Simulation summary

Within r2SCAN+rVV10, C22H32N2O11 [P1, #1] is found to have a bulk modulus divided by modulus of rigidity of 2.52, a longitudinal elastic wave velocity (v_l) of 3.90 km/s, a S-wave velocity V_S of 1.99 km/s, a Debye velocity of 2.23 km/s, a Debye temperature (Θ_D) of 323 K and a minimum lattice thermal conductivity of 1.0 W/(m·K).

CaMnN3 [Cmcm, #63] was studied in DFT-r2SCAN, where its bare Drude plasma energy equals 2.30 eV, its smallest principal Drude plasma energy ħω_p equals 0.96 eV, its lowest plasmon energy equals 5.47 eV, its solar absorptance of an opaque sample equals 54 %, its T_vis of a 10 nm film equals 32 % and its hyperbolic window width equals 0.00 eV.

Y3Ag8 [C2/m, #12] was studied in DFT-r2SCAN, where its nearest-neighbour Ag–Ag distance equals 2.95 Å and its d_NN(Y–Ag) equals 3.01 Å.

ordered K0.5Na0.5ZnP [P-3m1, #164] was studied in DFT-PBEsol, where its frequency of the lowest Γ-point optical mode (negative values denote imaginary frequencies) equals 62.70 cm⁻¹.

Within DFT-r2SCAN, HfAsSe [Immm] is found to have a modulus of rigidity (G) of 72.6 GPa, a Young's modulus E of 177 GPa, a Poisson coefficient of 0.22, a mass per unit volume of 9.12 g/cc, an incompressibility K of 103 GPa and an A_U of 0.35.

P-3m1 TiTe2(0001) on Pn-3m Cu2O(111) was studied in r2SCAN+rVV10 with HSE06 band edges (remark: this method failed a lab check: a barrier's change between two metals on one substrate), where its E_c − E_F at the interface equals 1.15 eV and its E_F − E_v at the interface equals 0.803 eV.

Within r2SCAN+U, BiZnFeO5 [P21/c, #14] is found to have a modulus of rigidity (G) of 35.5 GPa, a Young's modulus E of 95.8 GPa, a Poisson coefficient of 0.35, a mass per unit volume of 6.17 g/cc, an incompressibility K of 103 GPa and an A_U of 0.93.

RbBi3O4Br2 [Amm2, #38] was studied in DFT-r2SCAN, where its E_form equals -1.42 eV per atom.